Computed values

Within r2SCAN, HfZr2TiO8 (I-4) is found to have a cell volume V of 263.8 Å³, a number of formula units Z of 2 and a volume per atom of 10.99 Å³.